Simulation summary

We ran DFT (r2SCAN) on PrPdSn (space group P-62m) and found that its formation energy is -1.03 eV per atom.
When Sr3YSn6 (space group R-3c) is calculated with DFT (r2SCAN), the formation energy is -0.62 eV per atom.
When Bi₆PbO₁₂ (space group R3̄, #148) is calculated with DFT (r2SCAN), the formation energy is -1.10 eV per atom.
We ran DFT (r2SCAN) on UEuRa₂O₆ (space group P2₁/c, #14) and found that its formation energy is -3.33 eV per atom.
When In₄CeNaS₈ (space group R3m, #160) is calculated with r²SCAN+rVV10, the formation energy is -1.08 eV per atom.
We ran r²SCAN+U on AgWO4 (space group P-1) and found that its formation energy is -1.52 eV per atom.
When TaPdNi2 (space group P4/mmm) is calculated with RPA@PBEsol (remark: doubtful: it includes the strain energy of another functional's geometry), the formation energy is -0.21 eV per atom.
We ran DFT (r2SCAN) on Sn₄Au₂Ni (space group R3̄m, #166) and found that its formation energy is -0.09 eV per atom.
When CaNa₄P₆O₁₈ (space group C2/c, #15) is calculated with DFT (r2SCAN), the formation energy is -2.51 eV per atom.
When HfBa₂Se₄ (space group I4/mmm, #139) is calculated with DFT (r2SCAN), the formation energy is -2.04 eV per atom.
We ran r²SCAN+rVV10 on UY₃Na₄Se₈ (space group R3̄m, #166) and found that its formation energy is -1.88 eV per atom.
We ran vdW-DF-C09 on CdCu₂GeSe₂S₂ (space group P1, #1) and found that its formation energy is -0.39 eV per atom.
When NiAuTe₂ (space group R3̄m, #166) is calculated with r²SCAN+rVV10, the formation energy is -0.06 eV per atom.
When Al₄GaPSb₄ (space group R3m, #160) is calculated with DFT-PBEsol, the formation energy is -0.16 eV per atom.
We ran PET-OMAD-S (machine-learned potential) on ordered Hg₀.₂Zn₀.₈Te (space group Imm2, #44) and found that its formation energy is -0.34 eV per atom.
We ran PET-MAD-S 1.6 (machine-learned potential) on Li₃NaK₈P₄ (space group Imm2, #44) and found that its formation energy is -0.45 eV per atom.